Simulation summary

[r2SCAN+rVV10] Nb2PtSe6 (C2/m) (remark: metallic, and in good metals electrons carry most of the heat): bulk over shear modulus = 1.87, longitudinal sound speed = 3.18 km/s, transverse sound speed = 1.78 km/s, mean sound speed = 1.98 km/s, Debye temperature = 209 K, minimum lattice thermal conductivity = 0.47 W/(m K)
[DFT-PBEsol] BaBiPO6 (P312, No. 149): lowest optical phonon at the zone centre (negative if imaginary) = 92.63 cm⁻¹, mean electronic relative permittivity = 4.442, long-wavelength refractive index (mean over directions) = 2.108, birefringence (extraordinary less ordinary index) = -0.423
[DFT (LDA)] double perovskite Ca2FeReO6, (010) surface plane, film 8.3 angstroms in thickness (remark: doubtful): work function = 4.26 eV
[DFT-r2SCAN] CuInHfSe3 (copper indium hafnium selenide) (P21/m, No. 11): mean electron mass = 0.70 m_e
[SevenNet-0 (machine-learned potential)] Eu2Ag2Al (Immm): energy of formation = -0.32 eV/atom
[DFT-r2SCAN] Sr3Ag4Ga2 (C2/m): states at the Fermi level per eV per atom of its element (Sr 4d) = 0.54, states at the Fermi level per eV per atom of its element (Ag 4d) = 0.046, states at the Fermi level per eV per atom of its element (Ga 4s) = 0.040, states at the Fermi level per eV per atom of its element (Ga 4p) = 1.06
[DFT-r2SCAN] Sr-Pt-Zn-In compound SrPt2ZnIn (I-4m2, No. 119): mean Bader basin volume (Sr) = 18.4 Å³, mean Bader basin volume (Pt) = 27.3 Å³, mean Bader basin volume (Zn) = 15.2 Å³, mean Bader basin volume (In) = 19.0 Å³
[r2SCAN+U] MnRuF5 (P-1): net moment = 0.00 μB/atom
[PBE0] InGaZnO4 (P2/m), Al on Zn's site next to a vacancy of In, an ordered alloy (remark: Al_Zn–v_In(+1) can rearrange into a lower defect; the host may rearrange around Al_Zn–v_In(+1); Al_Zn–v_In can rearrange into a lower defect): transition level above valence band (+1/-1) = 1.49 eV
[DFT-HSE06] CaZn2Sb2 (P-3m1), Ho on Ca's site (remark: further charges may be stable; 4f levels left out): transition level above valence band (+1/0) = 0.50 eV, transition level below conduction band (+1/0) = 0.00 eV
[DFT-r2SCAN] Rb2KCuO2 (rubidium potassium copper oxide) (Pnnm, No. 58): quadrupole coupling size (K) = 9.70 MHz, highest NQR line (K) = 4.93 MHz, field gradient Vzz (Cu) = -9.85 ×10²¹ V/m², field gradient's asymmetry (Cu) = 0.15, quadrupole coupling size (Cu) = 52.4 MHz, highest NQR line (Cu) = 26.3 MHz
[DFT-HSE06] Ti3Rh6SnPb2 (Immm): theoretical band gap = 0.00 eV
[DFT-r2SCAN] La-Sc-Mg compound La14ScMg (P4/mmm, No. 123): mean Bader basin volume (La) = 36.1 Å³, mean Bader basin volume (Sc) = 28.0 Å³, mean Bader basin volume (Mg) = 31.9 Å³
[DFT-r2SCAN] KCaBe2(BO3)2F (P-31c, No. 163), T = 300 K: lattice thermal conductivity within one 100 nm grain (a) = 4.3 W/(m K), lattice thermal conductivity within one 100 nm grain (b) = 4.3 W/(m K), lattice thermal conductivity within one 100 nm grain (c) = 2.6 W/(m K)
[DFT-r2SCAN] NdRu2B2 (Fddd): interband ε2 (3 eV) = 14, interband ε2 (5 eV) = 9.4
[MACE-MPA-0 (machine-learned potential)] Nb-Ru compound Nb2Ru (P-3m1, No. 164), constrained to the Hf2Ru lattice (remark: without LO-TO splitting): top optical phonon = 196 cm-1